Simulation summary

VW (space group #166) was studied in DFT-r2SCAN, where its volume equals 15 Å³/atom.